a CrB-type nickel monoboride(1 1 1) slab (no spin) was studied in r2SCAN+rVV10, where its work function equals 5.34 eV.
a RuFe2Ge7(1 1 0) slab (#139) was studied in DFT-r2SCAN, where its work function equals 4.42 eV.